KAlTe2 [I4/mcm] by r²SCAN+rVV10 => density 4.21 g cm⁻³, cohesion energy 3.37 eV per atom
Ag4Hg3Sn2Se9 [P1] by r²SCAN+rVV10 => density 6.79 g cm⁻³, energy above the lowest-energy combination of other phases 28 meV atom⁻¹, cohesion energy 2.81 eV per atom